Calculations on Mg8AgSn2 (C2/m) with r2SCAN meta-GGA yield a reflectance at a wavelength of 450 nm of 75 %, a reflectance at a wavelength of 550 nm of 72 %, a reflectance at a wavelength of 633 nm of 70 % and a reflectance at a wavelength of 650 nm of 69 %.

With r2SCAN meta-GGA, we obtain for BaScPt2Zn (I-4m2) a Bader partial charge averaged over Ba sites of 1.24 e, a Bader partial charge averaged over Sc sites of 1.58 e, a Bader partial charge averaged over Pt sites of -1.49 e and a Bader partial charge averaged over Zn sites of 0.16 e.

Calculations on GaBi3 (Pm-3m) with r2SCAN+rVV10 (remark: metallic, and in good metals electrons carry most of the heat) yield a ratio of bulk to shear moduli (K/G) of 5.69, a longitudinal sound velocity vL of 2.55 km/s, a transverse acoustic velocity of 0.96 km/s, an average acoustic velocity of 1.09 km/s, a Debye temperature TD of 106 K and a minimal lattice thermal conductivity (k_min) of 0.27 W m⁻¹ K⁻¹.

With r2SCAN meta-GGA, we obtain for CuInAl4S8 (R3m) (at 600 K) a lattice contribution to the thermal conductivity along a within one grain of size 100 nm of 1.7 W m⁻¹ K⁻¹, an intragrain lattice thermal conductivity along b for a grain size of 100 nm of 1.7 W m⁻¹ K⁻¹ and a κL ∥ c (within one 100 nm grain) of 1.9 W m⁻¹ K⁻¹.

Calculations on CsKAuP (P21/m) with DFT (PBEsol) yield a Voigt–Reuss–Hill shear modulus of 8.85 GPa, a Young's modulus E in the Hill approximation of 23.37 GPa, a highest Γ-point phonon frequency of the simulation cell of 310.7 cm-1, a Poisson's ratio from the Hill-averaged bulk and shear moduli of 0.321, a longitudinal wave velocity of the polycrystalline aggregate of 2.480 km/s and a polycrystalline transverse sound velocity of 1.274 km/s.

With DFT (PBEsol), we obtain for V6Al2C (Immm) a DOS within ~0.4 eV of EF of 0.774 states/eV per atom.

Calculations on BaFe2Ga9 (P6/mmm) with r2SCAN meta-GGA (remark: With all its spins parallel, the crystal lies 96 meV per spin above this order in r2SCAN, which is far more than in the model. So its spins don't follow the model, and none of these values can be relied on) yield a magnetic ordering temperature in the mean-field approximation of 330 K.

Calculations on Y2Cu2O5 (Pnma) with r2SCAN shifted to the HSE06 gap yield a refractive index na at 589 nm of 2.49, a RI at 589 nm (along b) of 2.17 and a refractive index nc at 589 nm of 2.50.

With HSE06 hybrid DFT, we obtain for TiW2Al6 (C222) (at 6 GPa) a DOS within ~0.2 eV of EF of 0.486 states/eV per atom.

With HSE06 hybrid DFT, we obtain for the (001) face of germanium ditelluride (I-42d) (outermost layer 2 Te, subsurface Ge, from the bulk band edges) a surface ionization potential (IP) of 5.33 eV.

Calculations on La5Sn4 (C2/m) with r2SCAN meta-GGA yield a DOS within ~0.2 eV of EF of 0.647 states/eV per atom.

Calculations on PdNiAgIn2 (P3m1) with DFT (PBEsol) yield a C33 of 207.0 GPa, a C44 of 30.77 GPa, a free-carrier plasma energy averaged over all directions of 6.201 eV, an unscreened plasma energy in the basal plane of 6.556 eV, a Drude ħω_p (c-axis component) of 5.422 eV and an orientation-averaged ρλ product of 9.404 10⁻¹⁶ Ω m².

Calculations on SrEuZn2O2S2 (P3m1) with r2SCAN meta-GGA yield a saturation magnetic polarisation Js of 0.54 T and a spin polarisation P(EF) of 86 %.

Calculations on CrNb2Te4 (C2/m) with r2SCAN meta-GGA yield a 3d orbital population per Cr atom (occupied states) of 4.9, an occupied Cr 3d band center relative to the Fermi level of -2.10 eV, a 4d orbital population per Nb atom (occupied states) of 4.4, an occupied Nb 4d band center relative to the Fermi level of -2.21 eV, a 5s orbital population per Te atom (occupied states) of 1.7 and an occupied Te 5s band center relative to the Fermi level of -11.68 eV.

With r2SCAN meta-GGA, we obtain for Fe2RhCu (P4/mmm) a magnetic moment of 1.74 μB/atom.

Calculations on KSr3Zn2 (P4mm) with r2SCAN meta-GGA yield a phonon-limited in-plane resistivity ρab at 300 K of 44.53 μΩ-cm, a c-axis electron-phonon resistivity at 300 K of 54.98 μΩ-cm, an electron-phonon interaction constant lambda of 0.433 and an electron mean free path (EMFP) at 300 K of 5.272 nm.

Calculations on Mn3RhPt4 (Cmmm) with r2SCAN+SOC yield a spin magnetisation of 0.46 T.

Calculations on Ni6RhPt (P4/mmm) with r2SCAN meta-GGA yield an ε2^inter(0.5 eV) of 55, an ε2^inter(0.75 eV) of 34, an ε2^inter(1 eV) of 36, an ε2^inter(1.25 eV) of 37, an ε2^inter(1.5 eV) of 32 and an ε2^inter(2 eV) of 25.

With r2SCAN+rVV10, we obtain for NbVS5 (P21/m) a relative change in magnetic moment per unit volumetric strain, (dM/M)/(dV/V) of 0.19 and a B of 34.4 GPa.

Calculations on C2H18CoN2O12S2 (P-1) with r2SCAN+U+rVV10 shifted to the HSE06 gap yield a refractive index at 589 nm for light polarized at 21° to b of 1.56, an index of refraction at 589 nm along a principal axis tilted 44° from a of 1.57 and a n at 589 nm along the indicatrix axis 30° from the crystallographic c axis of 1.58.

Calculations on the AgAlS2(101) [I-42d]/ZnSiAs2(101) [I-42d] heterojunction with HSE06 hybrid DFT (remark: this method missed its lab check) yield a valence-band offset (AgAlS2 minus ZnSiAs2) of -0.95 eV.

Calculations on MgGeTeO6 (P42nm) with r2SCAN meta-GGA yield a ρ of 5.75 g/cm³, an energy relative to the most stable decomposition products of 6 meV per atom and a cohesion energy of 4.55 eV/atom.

With r2SCAN meta-GGA, we obtain for KZn(CO3)F (P-6c2) a vibrational contribution to the free energy at 50 K of 83 meV per atom, a vibrational contribution to the free energy at 100 K of 80 meV per atom, a vibrational contribution to the free energy at 200 K of 69 meV per atom, a vibrational contribution to the free energy at 298 K of 49 meV per atom, a vibrational contribution to the free energy at 600 K of -44 meV per atom and a vibrational contribution to the free energy at 1000 K of -219 meV per atom.

With r2SCAN meta-GGA, we obtain for Ca3GaSi3 (Imm2) an absorption cross section per unit volume of a small sphere in water from 400 to 700 nm of 10 μm²/μm³ and an absorption cross section per unit volume of a small sphere in water from 700 to 1350 nm of 9.8 μm²/μm³.